AgPdSnSe4 in No. 74 / r2SCAN meta-GGA / interband part of Im ε(ω) at a photon energy of 3 eV: 7.1 / interband part of Im ε(ω) at a photon energy of 5 eV: 6.7
Sc2MgNi3 in P4/mmm / r2SCAN meta-GGA / interband part of Im ε(ω) at a photon energy of 3 eV: 15 / interband part of Im ε(ω) at a photon energy of 5 eV: 9.1
Sc4BiPSe2 in No. 10 / r2SCAN meta-GGA / interband part of Im ε(ω) at a photon energy of 0.5 eV: 7.9 / interband part of Im ε(ω) at a photon energy of 0.75 eV: 4.6 / interband part of Im ε(ω) at a photon energy of 1 eV: 4.3 / interband part of Im ε(ω) at a photon energy of 1.25 eV: 12 / interband part of Im ε(ω) at a photon energy of 1.5 eV: 11 / interband part of Im ε(ω) at a photon energy of 2 eV: 9.2
RbCuZrTe2S in No. 63 / r2SCAN+rVV10 / interband part of Im ε(ω) at a photon energy of 3 eV: 4.0 / interband part of Im ε(ω) at a photon energy of 5 eV: 6.9